DFT results

With HSE06+SOC, we obtain for n-type conduction in BaHfOS2 (P4/mmm) a Seebeck coefficient at 300 K and a carrier concentration of 1e+18 cm⁻³ of -389 μV/K, a Seebeck coefficient at 300 K and a carrier concentration of 1e+19 cm⁻³ of -200 μV/K and a Seebeck coefficient at 300 K and a carrier concentration of 1e+20 cm⁻³ of -63 μV/K.